Simulation summary

BeMgS₄Si (I-4) by HSE06 hybrid DFT => computed Eg^dir 4.34 eV